DFT results

* BaFe2GeSe6 (P4/ncc): r2SCAN magnetic moment per formula unit 0.00 μB
* SrBeTiPb2 (P4/nmm): PBEsol (remark: doubtful; another spin order may be lower) magnetic moment 1.42 μB per formula unit
* tetragonal Co1 Np1 Sb2 (P4/nmm, No. 129): r2SCAN net magnetic moment 0.00 μB per formula unit
* tetragonal O4 Tc1 Ti1 (I41md, No. 109): r2SCAN net magnetic moment 0.00 μB per formula unit
* KTaMo2Se6 (P-62m): r²SCAN+rVV10 total magnetic moment 0.00 μB/formula unit
* monoclinic Ac2 Hf1 Mg1 O6 (P21/c, No. 14): PBEsol total magnetic moment 0.00 μB/formula unit
* monoclinic Cl3 Sc2 (C2/m, No. 12): r2SCAN net moment per formula unit 0.00 μB
* LaAsP4 (P21/m): r²SCAN+D4 net magnetic moment 0.00 μB per formula unit
* monoclinic Co1 Li3 Mn1 Ni1 O6 (C2, No. 5): HSE06+D3 (remark: in its own antiferromagnetic order) magnetic moment 0.00 μB/formula unit
* orthorhombic Re1 Si1 Ta1 (Pnma, No. 62): r²SCAN+rVV10 total magnetic moment 0.00 μB per formula unit
* monoclinic Co1 Ir1 Mn2 Ni5 (Cm, No. 8): TM (remark: another spin order may be lower) magnetic moment 11.72 μB per formula unit
* tetragonal In1 Ni2 Th2 (P4/mbm, No. 127): r2SCAN net moment per formula unit 0.00 μB
* tetragonal As2 Au1 Mn1 Sr1 (I-4m2, No. 119): optB88-vdW (remark: another spin order may be lower) total magnetic moment 4.02 μB/formula unit
* CdI2-type NiTe2: revTPSS net moment 0.00 μB/formula unit
* cubic Co1 Mg3 Mn1 Ni1 (F-43m, No. 216): r2SCAN magnetic moment 0.00 μB per formula unit
* tetragonal Ag2 Al3 Co1 (P4/mmm, No. 123): MS0 (remark: another spin order may be lower) magnetic moment 0.91 μB/formula unit
* monoclinic Ce4 La2 O11 (C2/m, No. 12): r2SCAN total spin moment per formula unit 0.00 μB
* orthorhombic Hf1 O2 S2 Zr1 (Pmma, No. 51): HSE06 net magnetic moment 0.00 μB per formula unit
* monoclinic Al4 La4 Li10 O20 Si1 Sr1 (Cm, No. 8): PBE0 net magnetisation per formula unit 0.00 μB
* monoclinic Fr4 P4 Rb1 (Cm, No. 8): r²SCAN+rVV10 net moment 0.00 μB/formula unit
* orthorhombic Ba2 Mn1 Sb2 (Ibam, No. 72): r²SCAN+rVV10 magnetic moment per formula unit 0.00 μB
* SrIrO3 (Cmcm): vdW-DF-cx magnetic moment per formula unit 0.18 μB
* Li2BeSi (P63/mmc): PBE total magnetic moment 0.00 μB/formula unit
* rhombohedral Ga3 Mg2 Tc1 (R-3m, No. 166): r2SCAN total spin moment 0.32 μB/formula unit
* Li3(OH)2I (Cmcm): r²SCAN+D4 net magnetic moment 0.00 μB per formula unit
* monoclinic Te4 Ti1 Zr1 (P2/m, No. 10): vdW-DF3-opt2 magnetic moment 0.00 μB/formula unit
* monoclinic In1 O4 Ru1 (P2/c, No. 13): r2SCAN magnetic moment 0.00 μB per formula unit
* NiNb2O6 (Pbcn): HSE06+D3 (remark: D3 may have made this false) magnetic moment 2.00 μB per formula unit
* tetragonal Mo2 N5 Y1 (P4212, No. 90): r2SCAN net moment per formula unit 0.00 μB
* Ba3Fe2PbO9 (P-3m1): HSE06 total spin moment 8.00 μB per formula unit
* Cu3ZnW4O16 (P1): r2SCAN total magnetic moment per formula unit 0.00 μB
* orthorhombic Ca3 Ge4 Rb1 (Pmmn, No. 59): r2SCAN net magnetic moment 0.00 μB per formula unit